Computed values

r2SCAN gives Ca₂ScP₂F (P3̄m1) a computed energy band gap of 0.52 eV.
r2SCAN+rVV10 gives Cs3Nb2Cl15 (P-1) a formation energy from the elements of -1.73 eV atom⁻¹.
PBE gives Au₃Pd (Pm3̄m) (with the lattice vectors of Au₃Cu) (remark: doubtful) a near-Fermi-level density of states (DOS, window half-width ≈ 0.2 eV) of 0.321 states/eV per atom.
r2SCAN predicts that CaGaSn (P63/mmc) has a cell volume per atom of 25.6 Å³/atom.